DFT results

When trigonal CdMgSe₂ [P3m1] is calculated with PBEsol, the lowest optical-branch frequency at the BZ center (negative for an imaginary mode) is 41.81 cm⁻¹, the linear CTE α_avg (300 K) is 3.599 10⁻⁶/K, the in-plane (⊥ c) coefficient of linear thermal expansion at 300 K is 4.528 10⁻⁶/K, the linear thermal expansion coefficient parallel to the c axis at 300 K is 1.743 10⁻⁶/K, the Grüneisen γ(300 K) is 0.373 and the constant-pressure heat capacity (Cp) at 300 K is 94.32 J/(mol K). When ScAu2Al [Fm-3m] is calculated with PET-OMAD-S (machine-learned potential), the lowest optical-branch frequency at the BZ center (negative for an imaginary mode) is 67.68 cm⁻¹, the linear CTE α_avg (300 K) is 17.22 10⁻⁶/K, the Grüneisen γ(300 K) is 2.661, the constant-pressure heat capacity (Cp) at 300 K is 99.16 J/(mol K) and the entropy S at T = 298.15 K is 174.48 J/(mol K). We ran PET-OMat, harmonic (on a structure that the potential relaxed and DFT didn't) on LaBAs2 [I-42d] and found that its upper-to-lower edge frequency ratio of the lowest phonon band gap (machine-learning potential, 1 if no gap) is 1.68, its zero-point energy from a machine-learned potential is 40.0 meV per atom, its vibrational entropy at 298 K from a machine-learning potential is 125.2 J/(mol K) and its harmonic vibrational heat capacity at T = 298 K using a machine-learning force field (MLFF) is 88.8 J/(mol K). We ran a learned potential, harmonic, at constant volume, on a structure that the potential relaxed and DFT didn't on Ba3ZrO5 [P4/mmm] and found that its harmonic vibrational heat capacity at T = 298 K using a machine-learning force field (MLFF) is 195.3 J/(mol K). We ran r²SCAN, quasi-harmonic to first order, at constant pressure, with the electrons' part, if any on cubic Sn₆Ir₇Dy₄ [Im-3m] and found that its r2SCAN-calculated heat capacity Cp at 300 K is 420 J/(mol K). We ran PET-OMAD-S (machine-learned potential) on tetragonal TaAs [I4₁md] and found that its lowest optical-branch frequency at the BZ center (negative for an imaginary mode) is 121.1 cm⁻¹, its linear CTE α_avg (300 K) is 6.690 10⁻⁶/K, its Grüneisen γ(300 K) is 1.573, its constant-pressure heat capacity (Cp) at 300 K is 46.86 J/(mol K) and its entropy S at T = 298.15 K is 61.62 J/(mol K). We ran r²SCAN+rVV10, harmonic, at constant volume on tetragonal MoCu₂Se₄ [I-42m] and found that its isochoric heat capacity at 298 K from r2SCAN harmonic lattice dynamics is 163.1 J/(mol K). We ran PET-OMAD-S (machine-learned potential) on trigonal BAl₂As₃ [P3m1] and found that its entropy S at T = 298.15 K is 151.86 J/(mol K).